r2SCAN+rVV10 predicts that Mo₃Te₂Se₄ (P3m1) has a hole mass (in the ab plane) of 0.78 m_e.
HSE06 predicts that Ca₄Bi₆O₁₃ (Amm2) has a lowest optical phonon at the zone centre (negative if imaginary) of 39.41 cm⁻¹.
r2SCAN predicts that Rb₂HfO₃ (Cmcm) has a calculated least direct gap with spin-orbit coupling of 4.25 eV.
Experiment gives La3CuGeSe7 (P63) a = 10.62 Å (hexagonal). r2SCANh predicts that La3CuGeSe7 (P63) has a lattice constant a of 10.772 Å and a lattice constant c of 6.180 Å.